LaRhGa11 [C2/m]
functional: r²SCAN
hull distance: 134 meV atom⁻¹
atomisation energy per atom: 3.37 eV/atom
total DOS at the Fermi energy: 0.35 per eV per atom
unrenormalised electronic heat capacity coefficient: 10.8 mJ/(mol K²)
crystal density: 7.13 g/cm³

Y4C2SbS [P-6m2]
functional: r²SCAN
hull distance: 75 meV atom⁻¹
atomisation energy per atom: 5.81 eV/atom
total DOS at the Fermi energy: 0.15 per eV per atom
unrenormalised electronic heat capacity coefficient: 2.88 mJ/(mol K²)
crystal density: 5.36 g/cm³
spin-orbit-corrected formation energy per atom: -1.163 eV/atom

YCu2 [P6/mmm]
functional: r²SCAN
hull distance: 9 meV atom⁻¹
atomisation energy per atom: 4.21 eV/atom
total DOS at the Fermi energy: 0.51 per eV per atom
unrenormalised electronic heat capacity coefficient: 3.60 mJ/(mol K²)
crystal density: 6.57 g/cm³
observed: YCu2 (Imma): Sommerfeld coefficient 6.69 mJ/(mol K²) (polycrystal, heat capacity fit)

MoSi2-type Au2Al
functional: r²SCAN
hull distance: 14 meV atom⁻¹
atomisation energy per atom: 3.79 eV/atom
total DOS at the Fermi energy: 0.22 per eV per atom
unrenormalised electronic heat capacity coefficient: 1.56 mJ/(mol K²)
crystal density: 14.23 g/cm³
spin-orbit-corrected formation energy per atom: -0.326 eV/atom
observed: Au2Al (γ): formation enthalpy -104.7 kJ/mol, or -0.3617 eV/atom

Zr2Cu4Zn5 [Fmmm]
functional: r²SCAN
hull distance: 78 meV atom⁻¹
atomisation energy per atom: 3.29 eV/atom
total DOS at the Fermi energy: 0.27 per eV per atom
unrenormalised electronic heat capacity coefficient: 7.0 mJ/(mol K²)
crystal density: 7.58 g/cm³

Zr2Fe3Ni [R-3m]
functional: r²SCAN
hull distance: 50 meV atom⁻¹
atomisation energy per atom: 5.22 eV/atom
total DOS at the Fermi energy: 0.65 per eV per atom
unrenormalised electronic heat capacity coefficient: 9.24 mJ/(mol K²)
crystal density: 7.80 g/cm³

MgPtIn [F-43m]
functional: r²SCAN
hull distance: 13 meV atom⁻¹
atomisation energy per atom: 3.94 eV/atom
total DOS at the Fermi energy: 0.43 per eV per atom
unrenormalised electronic heat capacity coefficient: 3.03 mJ/(mol K²)
crystal density: 8.79 g/cm³
spin-orbit-corrected formation energy per atom: -0.657 eV/atom

ordered TiIn0.75Ga0.25 [P4/mmm]
functional: r²SCAN
hull distance: 18 meV atom⁻¹
atomisation energy per atom: 3.92 eV/atom
total DOS at the Fermi energy: 0.53 per eV per atom
unrenormalised electronic heat capacity coefficient: 2.50 mJ/(mol K²)
crystal density: 6.90 g/cm³